Computed values

Sr₄Mg₃F₁₄ (#189), p-type carriers | r2SCAN + SOC (remark: The holes are so heavy that they may hop rather than move in bands, which the calculation assumes) | Seebeck coefficient at 900 K (doping 1e+18 per cm³) 910 μV/K | Seebeck coefficient at 900 K (doping 1e+19 per cm³) 712 μV/K | Seebeck coefficient at 900 K (doping 1e+20 per cm³) 514 μV/K | Seebeck coefficient at 900 K (doping 1e+21 per cm³) 317 μV/K
Sb₂TeSe₂ (#166), p-type carriers | HSE06 + SOC | Seebeck coefficient at 900 K (doping 1e+19 per cm³) 392 μV/K | Seebeck coefficient at 900 K (doping 1e+20 per cm³) 287 μV/K | Seebeck coefficient at 900 K (doping 1e+21 per cm³) 117 μV/K
BaSe₂S (#113), conduction electrons | HSE06 + SOC | Seebeck coefficient at 900 K (doping 1e+18 per cm³) -622 μV/K | Seebeck coefficient at 900 K (doping 1e+19 per cm³) -425 μV/K | Seebeck coefficient at 900 K (doping 1e+20 per cm³) -237 μV/K | Seebeck coefficient at 900 K (doping 1e+21 per cm³) -106 μV/K
WMo3Se4S4 (P3m1), holes | HSE06 + SOC | Seebeck coefficient at 900 K (doping 1e+18 per cm³) 430 μV/K | Seebeck coefficient at 900 K (doping 1e+19 per cm³) 461 μV/K | Seebeck coefficient at 900 K (doping 1e+20 per cm³) 271 μV/K | Seebeck coefficient at 900 K (doping 1e+21 per cm³) 113 μV/K
BaAgAuGeSe₄ (#5), p-type carriers | HSE06 + SOC | Seebeck coefficient at 900 K (doping 1e+18 per cm³) 469 μV/K | Seebeck coefficient at 900 K (doping 1e+19 per cm³) 317 μV/K | Seebeck coefficient at 900 K (doping 1e+20 per cm³) 139 μV/K
TlHP2O7 (P21/c), electrons | r2SCAN + SOC | Seebeck coefficient at 900 K (doping 1e+18 per cm³) -564 μV/K | Seebeck coefficient at 900 K (doping 1e+19 per cm³) -368 μV/K | Seebeck coefficient at 900 K (doping 1e+20 per cm³) -182 μV/K
Sc₄Ti₃O₁₂ (#1), conduction electrons | HSE06 + SOC | Seebeck coefficient at 900 K (doping 1e+18 per cm³) -802 μV/K | Seebeck coefficient at 900 K (doping 1e+19 per cm³) -604 μV/K | Seebeck coefficient at 900 K (doping 1e+20 per cm³) -406 μV/K | Seebeck coefficient at 900 K (doping 1e+21 per cm³) -212 μV/K
C-type La₂O₃, p-type carriers | r2SCAN + SOC | Seebeck coefficient at 900 K (doping 1e+18 per cm³) 809 μV/K | Seebeck coefficient at 900 K (doping 1e+19 per cm³) 611 μV/K | Seebeck coefficient at 900 K (doping 1e+20 per cm³) 413 μV/K | Seebeck coefficient at 900 K (doping 1e+21 per cm³) 223 μV/K
half-Heusler YAuPb, p-type carriers | HSE06 + SOC | Seebeck coefficient at 900 K (doping 1e+18 per cm³) -46 μV/K | Seebeck coefficient at 900 K (doping 1e+19 per cm³) -42 μV/K | Seebeck coefficient at 900 K (doping 1e+20 per cm³) 1 μV/K | Seebeck coefficient at 900 K (doping 1e+21 per cm³) 54 μV/K
TeS (P1), holes | r2SCAN + SOC (remark: The undoped crystal's own electrons and holes change the coefficient by 10 μV/K or more up to 10¹⁸ per cm³ at 900 K, and the second set's often at heavier doping and lower temperature too. Those values hang on the gap, and on giving electrons and holes the same relaxation time. r2SCAN usually makes a gap too narrow. HSE06 gives these bands a gap of 1.33 eV) | Seebeck coefficient at 900 K (doping 1e+18 per cm³) 575 μV/K | Seebeck coefficient at 900 K (doping 1e+19 per cm³) 498 μV/K | Seebeck coefficient at 900 K (doping 1e+20 per cm³) 305 μV/K | Seebeck coefficient at 900 K (doping 1e+21 per cm³) 126 μV/K
Ba2AgBi (Fm-3m), holes | HSE06 + SOC | Seebeck coefficient at 900 K (doping 1e+18 per cm³) -17 μV/K | Seebeck coefficient at 900 K (doping 1e+19 per cm³) 23 μV/K | Seebeck coefficient at 900 K (doping 1e+20 per cm³) 195 μV/K | Seebeck coefficient at 900 K (doping 1e+21 per cm³) 103 μV/K
Ag₂ZnIn₂S₅ (#8), conduction electrons | r2SCAN + SOC (remark: The undoped crystal's own electrons and holes change the coefficient by 10 μV/K or more up to 10¹⁸ per cm³ at 900 K, and the second set's often at heavier doping and lower temperature too. Those values hang on the gap, and on giving electrons and holes the same relaxation time. r2SCAN usually makes a gap too narrow. HSE06 gives these bands a gap of 1.25 eV) | Seebeck coefficient at 900 K (doping 1e+18 per cm³) -296 μV/K | Seebeck coefficient at 900 K (doping 1e+19 per cm³) -215 μV/K | Seebeck coefficient at 900 K (doping 1e+20 per cm³) -81 μV/K
Al₅Sb₃Te₃ (#25), p-type carriers | r2SCAN + SOC (remark: The undoped crystal's own electrons and holes change the coefficient by 10 μV/K or more up to 10¹⁸ per cm³ at 900 K, and the second set's often at heavier doping and lower temperature too. Those values hang on the gap, and on giving electrons and holes the same relaxation time. r2SCAN usually makes a gap too narrow. HSE06 gives these bands a gap of 1.43 eV) | Seebeck coefficient at 900 K (doping 1e+18 per cm³) 590 μV/K | Seebeck coefficient at 900 K (doping 1e+19 per cm³) 424 μV/K | Seebeck coefficient at 900 K (doping 1e+20 per cm³) 229 μV/K | Seebeck coefficient at 900 K (doping 1e+21 per cm³) 62 μV/K
ZrP₂S₆ (#84), conduction electrons | r2SCAN + SOC | Seebeck coefficient at 900 K (doping 1e+18 per cm³) -648 μV/K | Seebeck coefficient at 900 K (doping 1e+19 per cm³) -450 μV/K | Seebeck coefficient at 900 K (doping 1e+20 per cm³) -261 μV/K | Seebeck coefficient at 900 K (doping 1e+21 per cm³) -111 μV/K
monoclinic LaTaO₄, p-type carriers | r2SCAN + SOC | Seebeck coefficient at 900 K (doping 1e+18 per cm³) 854 μV/K | Seebeck coefficient at 900 K (doping 1e+19 per cm³) 656 μV/K | Seebeck coefficient at 900 K (doping 1e+20 per cm³) 458 μV/K | Seebeck coefficient at 900 K (doping 1e+21 per cm³) 262 μV/K
BaSrMgAs2 (Cmc21), holes | HSE06 + SOC | Seebeck coefficient at 900 K (doping 1e+18 per cm³) 647 μV/K | Seebeck coefficient at 900 K (doping 1e+19 per cm³) 450 μV/K | Seebeck coefficient at 900 K (doping 1e+20 per cm³) 261 μV/K | Seebeck coefficient at 900 K (doping 1e+21 per cm³) 105 μV/K